DFT results

[r2SCAN+rVV10] tin(II) bromide (P6₃/m, No. 176): hole effective mass in the ab plane = 5.4 m_e, m_h* (∥ c) = 1.2 m_e
[r2SCAN+rVV10] C₃₆H₁₂F₄N₄ (P1̄, No. 2): effective mass of holes at 2° to the a-axis = 1.6 m_e, hole mass along the b-axis = 2.6 m_e, hole mass 2° off the ab-plane normal = 26 m_e
[r2SCAN+rVV10] Ba₃Sr₃As₄P₂ (P6̄2m, No. 189): hole effective mass in the ab plane = 1.6 m_e, m_h* (∥ c) = 0.54 m_e
[r2SCAN+U] KPb₂MoF₈ (P2/m, No. 10): hole mass along an axis tilted 11° from [101] = 6.9 m_e, effective mass of holes at 23° to the a-axis = 20 m_e, hole mass along the b-axis = 22 m_e
[r2SCAN+U] La2CoRuO8 (P-1): hole mass along an axis tilted 8° from [101] = 2.2 m_e, hole effective mass at 26° from the normal to the bc plane = 3.1 m_e, effective mass of holes at 19° to the b-axis = 7.5 m_e
[r2SCAN+rVV10] AuAlSe₂ (C2, No. 5): hole mass along the b-axis = 0.81 m_e, effective hole mass along a direction tilted 16° from the c axis = 3.9 m_e, hole effective mass at 16° from the normal to the bc plane = 8.1 m_e
[r2SCAN+rVV10] C₁₆H₁₀N₄O₂ (P1̄, No. 2): effective mass of holes at 3° to the a-axis = 5.8 m_e, effective mass of holes at 12° to the b-axis = 32 m_e
[r²SCAN] Ag₃(PF₆)Cl₂ (C2/m, No. 12): hole mass along the b-axis = 1.0 m_e, hole mass 19° off the ab-plane normal = 1.3 m_e, effective mass of holes at 19° to the a-axis = 2.7 m_e
[r2SCAN+U+rVV10] Cr₃O₈ (C2/m, No. 12): hole effective mass at 2° from the normal to the bc plane = 3.8 m_e, hole mass along the b-axis = 7.2 m_e, effective hole mass along a direction tilted 2° from the c axis = 50 m_e
[r²SCAN] CsCr₃S₃ (P6₃/m, No. 176): m_h* (∥ c) = 3.3 m_e
[r2SCAN+rVV10] Na₂SrNpCl₈ (P2/m, No. 10): hole mass along an axis tilted 11° from [101] = 3.2 m_e, hole mass along an axis tilted 9° from [101̄] = 18 m_e, hole mass along the b-axis = 39 m_e
[r2SCAN+rVV10] C₈H₁₇ClF₂N₃O₂P (P1̄, No. 2): hole mass along an axis tilted 19° from [101̄] = 19 m_e
[r²SCAN] BaTiP₂S₈ (P3̄, No. 147): hole effective mass in the ab plane = 1.0 m_e, m_h* (∥ c) = 1.8 m_e
[r2SCAN+rVV10] C₄H₇N₅O₂ (P2₁/c, No. 14): hole effective mass at 7° from the normal to the bc plane = 4.1 m_e, hole mass along the b-axis = 9.1 m_e, effective hole mass along a direction tilted 7° from the c axis = 28 m_e
[r2SCAN+rVV10] C10H7ClN4 (P-1): hole mass along an axis tilted 6° from [111] = 3.2 m_e, hole mass along an axis tilted 9° from [011̄] = 5.7 m_e, hole effective mass at 19° from the normal to the bc plane = 9.9 m_e
[r²SCAN] Ca₃Rh(CN)₃ (P6₃/m, No. 176): hole effective mass in the ab plane = 2.8 m_e, m_h* (∥ c) = 4.2 m_e